Q: What does r²SCAN give for Y2IrAg (space group Fm-3m)?
A: The lightness (L*) is 70, the a* value is 1, the b* is 2 and the metric chroma C*ab is 3.

Task: estimate the r2SCAN+rVV10 result for La3BiPO (space group P21/m).
Answer: lightness (L*) 62, a* value -1, b* 0.00 and metric chroma C*ab 1